Calculated properties

* LaScSn [I4/mmm]: r2SCAN meta-GGA B0 59 GPa
* CdGa4As4Se [R3m], hole carriers: HSE06+SOC (S²σ/τ)_max at T = 300 K subject to abs(S) ≥ 100 μV/K 2.8 ×10¹⁰ W/(m K² s)
* Rb8H3Cl4F [R-3m]: r2SCAN+SOC valence-band spin splitting 0.00 meV, valence-band spin-splitting coefficient α 0.00 eV Å, SOC-induced conduction-band spin splitting 0.00 meV, conduction band spin splitting parameter αc 0.00 eV Å
* Ca3BiN [P6_3/mmc], T = 300 K: r2SCAN+rVV10 third- to second-order force ratio F3/F2 in percent at classical thermal displacements 15, % of heat-carrying phonon scattering from 4ph processes 12, percentage of κ_lat carried by phonon coherences 3
* In5Sn2Bi4 [P2/m], neutral Bi-on-Sn antisite, 33-atom cell: vdW-DF3-opt2 D(E) averaged from about 0.4 eV below to about 0.4 eV above EF 0.492 states/eV per atom
* Ir3NiSi2 [P-4m2], germanium-for-silicon substitution, on 1 of 8 sublattice sites: SCAN+rVV10 (remark: doubtful: it includes the strain energy of another functional's geometry) ΔE_sub 1.30 eV
* CdZnS2 [Pmc2_1], vacant zinc site: r2SCAN with HSE06 band edges (remark: further charges may be stable) emission FWHM at 300 K for electron capture in charge state -1 0.34 eV
* Y4IrTeSe2 [P2/m]: r2SCAN+rVV10 single-crystal elastic constant C11 116 GPa, single-crystal elastic constant C12 43.3 GPa, single-crystal elastic constant C13 43.4 GPa, single-crystal elastic constant C22 124 GPa, single-crystal elastic constant C23 54.2 GPa, single-crystal elastic constant C33 106 GPa
* β-InSe: r2SCAN+rVV10 single-crystal elastic constant C11 70.1 GPa, single-crystal elastic constant C12 23.7 GPa, single-crystal elastic constant C13 12.0 GPa, single-crystal elastic constant C33 34.8 GPa, single-crystal elastic constant C44 8.9 GPa
* AgGa8Al6 [P-3]: r2SCAN meta-GGA ε2^inter(3 eV) 12, ε2^inter(5 eV) 2.6
* EuPuF6 [R-3m]: r2SCAN+U Drude plasma energy ħΩ_p 0.48 eV, rms band velocity at the Fermi level 0.42 ×10⁵ m/s, product of electrical resistivity ρ and carrier mean free path λ 92.3 ×10⁻¹⁶ Ω m², minimum plasma frequency 0.48 eV, plasma frequency along the direction where it is highest 0.50 eV, figure of merit ρλ along the optimal transport axis 87.8 ×10⁻¹⁶ Ω m²
* Ca2Cu3AuGe4 [P-4m2]: r2SCAN meta-GGA main component Vzz of the EFG tensor at Ca 0.88 ×10²¹ V/m², EFG asymmetry (Ca) 0.16, modulus of the calcium nuclear quadrupole coupling e²Qq/h 0.869 MHz, highest Ca NQR frequency 0.186 MHz